DFT results

Mn3NbZn8 in P3m1, at 5 GPa
functional: r²SCAN
net moment: 0.76 μB per atom